DFT results

PBEsol+DMFT predicts that MgLaNi2Si2 (P-3m1) has a Sommerfeld coefficient γ of 9.834 mJ/(mol K²).
PBEsol+DMFT predicts that HfTiSi (I4/mmm) has a Sommerfeld coefficient γ of 8.328 mJ/(mol K²).